Calculated properties

Compound  Symmetry  Functional  Remark  Result
orthorhombic MnRe3Au4Ga8 intermetallic  Fmm2, #42  DFT (PBEsol)  -  cell volume 1005 Å³; number of atoms in the cell 64
rock-salt GeC  Fm-3m  rev-vdW-DF2  -  cell volume 84.03 Å³; number of atoms in the cell 8; volume per atom 10.50 Å³
hexagonal GaS  -  r2SCANh  -  cell volume 179.8 Å³; number of formula units Z 4
rhombohedral Sn7C3Ge4  R3m, #160  PET-MAD-S 1.6 (machine-learned potential)  -  cell volume (hexagonal axes) 960.3 Å³; number of formula units Z 3
orthorhombic Zr6Mn2FeRh3 intermetallic  Cmmm, #65  DFT (PBEsol)  doubtful: it relaxed to a cell whose proportions differ from the given one's by over 8%  cell volume 390.8 Å³; number of formula units Z 2
tetragonal Se  P42/mnm, #136  HSE06+D3(BJ)  doubtful: the k-mesh, or the interpolation on it, may be too coarse  cell volume (4 atoms) 93.08 Å³
orthorhombic YCoO3  -  r2SCAN+U  -  cell volume (Z = 4) 205.0 Å³; volume per atom 10.25 Å³
beta-SiC  -  DFT (PBEsol)  -  cell volume (8 atoms) 83.14 Å³; volume per atom 10.39 Å³
trigonal hafnium tungsten nitride (HfWN)  P31m, #157  r2SCAN meta-GGA  -  cell volume (Z = 3) 121.1 Å³
layered perovskite Sr2TiO4  -  SevenNet-0 (machine-learned potential)  -  cell volume (14 atoms) 195.3 Å³
orthorhombic lithium sodium niobium sulfide (LiNaNb2S6)  Pmm2, #25  DFT (PBEsol)  -  cell volume (10 atoms) 245.6 Å³
orthorhombic Cd3PbSe2Te2  Fmm2, #42  HISS  -  cell volume (Z = 4) 1081 Å³
hexagonal Zr4C2TeSe  P-6m2, #187  DFT (PBEsol)  -  cell volume 134.3 Å³; number of formula units Z 1
tetragonal Li2HfZn3 intermetallic  P4/mmm, #123  DFT (PBEsol)  -  cell volume (6 atoms) 90.40 Å³
L10 PdMn  P4/mmm  SevenNet-0 (machine-learned potential)  not the ground state  cell volume 30.57 Å³; number of formula units Z 1; volume per atom 15.28 Å³
rhombohedral scandium zirconium phosphide (ScZrP2)  R-3m, #166  MACE-MPA-0 (machine-learned potential)  -  cell volume (hexagonal axes) 219.9 Å³; number of formula units Z 3
orthorhombic yttrium bromide (YBr3)  Fddd, #70  r2SCAN+D4  -  cell volume 2291 Å³; number of atoms in the cell 64
tetragonal Ti2CuCd intermetallic  P4/mmm, #123  r2SCAN meta-GGA  -  cell volume 65.80 Å³; number of formula units Z 1
monoclinic Cd6S4SeTe  Cm, #8  DFT (PBEsol)  -  cell volume 640.1 Å³; number of atoms in the cell 24
olivine-type Mg2GeS4  -  r2SCAN+rVV10  -  cell volume (28 atoms) 569.5 Å³
tetragonal Nd2MnReSn2 intermetallic  P-4m2, #115  MACE-MPA-0 (machine-learned potential)  -  cell volume 146.2 Å³; number of atoms in the cell 6
ZrTaAl  Imma  r2SCAN meta-GGA  -  cell volume 230.2 Å³; number of formula units Z 4; volume per atom 19.18 Å³
tetragonal barium oxide (BaO)  P42/mnm, #136  DFT (PBEsol)  -  cell volume (Z = 4) 211.0 Å³; volume per atom 26.38 Å³
trigonal lanthanum ruthenium iodide (La6Ru3I2)  P-3m1, #164  r2SCAN+rVV10  -  cell volume 338.2 Å³; number of formula units Z 1